DFT results

MnHgSe₂ [P3m1] | r²SCAN+rVV10 | net moment: 0.0 μB per atom